According to HSE06, a W_Ta center in a-TaO (atomic ratio Ta:O = 28.6:71.4) (site-averaged) (remark: this method failed its lab check; a learned potential made the glass) has an effective electron–electron correlation energy U (charge state 0) of 0.54 eV and an effective electron–electron correlation energy U (charge state -1) of 0.50 eV. At the HSE06 level, an Ag_i center in a-AlN (atomic ratio Al:N = 50:50) (site-averaged) (remark: this method failed its lab check in oxides; a learned potential made the glass; only 2 of 6 sites gave a value) shows an effective electron–electron correlation energy U (charge state +2) of 0.26 eV. According to HSE06, an Al_i center in a-AlO (atomic ratio Al:O = 40:60) (site-averaged) (remark: this method failed its lab check; a learned potential made the glass) has an effective electron–electron correlation energy U (charge state +2) of -0.41 eV. According to HSE06, a F_O center in a-HfSiNO (atomic ratio Hf:Si:N:O = 18.2:18.2:18.2:45.5) (site-averaged) (remark: this method failed its lab check in oxides; a learned potential made the glass; only 3 of 6 sites gave a value) has an effective electron–electron correlation energy U (charge state 0) of -0.44 eV. At the HSE06 level, holes trapped by the film itself in a-SiO (atomic ratio Si:O = 33.3:66.7) (site-averaged) (remark: this method failed its lab check; a learned potential made the glass; HSE06 spreads holes too much in silica) shows an effective electron–electron correlation energy U (charge state +1) of 1.02 eV. According to HSE06, an Ag_i center in a-AlHfO (atomic ratio Al:Hf:O = 25:12.5:62.5) (site-averaged) (remark: this method failed its lab check; a learned potential made the glass) has an effective electron–electron correlation energy U (charge state +2) of 0.57 eV, an effective electron–electron correlation energy U (charge state +1) of 3.86 eV and an effective electron–electron correlation energy U (charge state 0) of -0.79 eV. According to HSE06, an As_Sn center in a-SnO (atomic ratio Sn:O = 33.3:66.7) (site-averaged) (remark: this method failed its lab check; a learned potential made the glass) has an effective electron–electron correlation energy U (charge state 0) of -1.18 eV. According to HSE06, Au on Zr's site in amorphous ZrO2 (mean over sites) (remark: this method failed its lab check; a learned potential made the glass) has an effective electron–electron correlation energy U (charge state -1) of 1.88 eV and an effective electron–electron correlation energy U (charge state -2) of -0.47 eV. At the HSE06 level, interstitial B in amorphous Si3N4 (mean over sites) (remark: this method failed its lab check in oxides; a learned potential made the glass) shows an effective electron–electron correlation energy U (charge state +2) of -0.69 eV. At the HSE06 level, electrons trapped by the film itself in amorphous Si2N2O (mean over sites) (remark: this method failed its lab check in oxides; a learned potential made the glass) shows an effective electron–electron correlation energy U (charge state -1) of -0.53 eV.